DFT results

r2SCAN predicts that IrLaSrO₆ [No. 163] (remark: has imaginary modes) has a lowest phonon frequency ω_min (imaginary shown as negative) of -52 1/cm. r2SCAN predicts that Ba₃ScCO₃F₇ [No. 63] (remark: has imaginary modes) has a lowest phonon frequency ω_min (imaginary shown as negative) of -19 1/cm, a maximum phonon frequency of 1605 1/cm and a highest zone-center longitudinal optical phonon frequency of 1605 1/cm. r2SCAN+rVV10 gives AuYBaTe₃ [No. 63] (remark: has imaginary modes) a lowest phonon frequency ω_min (imaginary shown as negative) of -21 1/cm, a maximum phonon frequency of 180 1/cm and a highest zone-center longitudinal optical phonon frequency of 180 1/cm. r2SCAN+rVV10 gives BaSr2MnSe4 [Cmcm] (remark: has imaginary modes) a lowest phonon frequency ω_min (imaginary shown as negative) of -37 1/cm, a maximum phonon frequency of 252 1/cm and a highest zone-center longitudinal optical phonon frequency of 252 1/cm. r2SCAN predicts that Ruddlesden-Popper Sr2SnO4 [I4/mmm] (remark: has imaginary modes) has a lowest phonon frequency ω_min (imaginary shown as negative) of -95 1/cm, a maximum phonon frequency of 802 1/cm and a highest zone-center longitudinal optical phonon frequency of 774 1/cm. r2SCAN predicts that Pb₆Te₄O₁₂Br₄ [No. 12] (remark: has imaginary modes) has a lowest phonon frequency ω_min (imaginary shown as negative) of -19 1/cm, a maximum phonon frequency of 759 1/cm and a highest zone-center longitudinal optical phonon frequency of 759 1/cm. r2SCAN+rVV10 gives As2TeSe2 [R-3m] (remark: has imaginary modes) a lowest phonon frequency ω_min (imaginary shown as negative) of -87 1/cm and a maximum phonon frequency of 232 1/cm. r2SCAN+rVV10 gives SnSr₂BaSe₄ [No. 74] (remark: has imaginary modes) a lowest phonon frequency ω_min (imaginary shown as negative) of -46 1/cm, a maximum phonon frequency of 194 1/cm and a highest zone-center longitudinal optical phonon frequency of 194 1/cm. r2SCAN predicts that Al₃ErC₃ [No. 194] (remark: has imaginary modes) has a lowest phonon frequency ω_min (imaginary shown as negative) of -95 1/cm. r2SCAN+U gives Ti₆BaO₁₂ [No. 12] (remark: has imaginary modes) a lowest phonon frequency ω_min (imaginary shown as negative) of -391 1/cm. r2SCAN+rVV10 predicts that pyrargyrite silver thioantimonite [No. 161] (remark: has imaginary modes) has a lowest phonon frequency ω_min (imaginary shown as negative) of -15 1/cm and a maximum phonon frequency of 333 1/cm. r2SCAN gives Re₂W₃Ba₈O₂₄ [No. 166] (remark: has imaginary modes) a lowest phonon frequency ω_min (imaginary shown as negative) of -89 1/cm. r2SCAN predicts that HfGe(BO3)2 [R-3] (remark: has imaginary modes) has a lowest phonon frequency ω_min (imaginary shown as negative) of -128 1/cm, a maximum phonon frequency of 1364 1/cm and a highest zone-center longitudinal optical phonon frequency of 1364 1/cm. r2SCAN gives Cu₂Ba₂TeSF₂ [No. 99] (remark: has imaginary modes) a lowest phonon frequency ω_min (imaginary shown as negative) of -32 1/cm, a maximum phonon frequency of 352 1/cm and a highest zone-center longitudinal optical phonon frequency of 352 1/cm. r2SCAN+rVV10 predicts that Bi₄Sr₈OF₂ [No. 139] (remark: has imaginary modes) has a lowest phonon frequency ω_min (imaginary shown as negative) of -67 1/cm, a maximum phonon frequency of 401 1/cm and a highest zone-center longitudinal optical phonon frequency of 325 1/cm.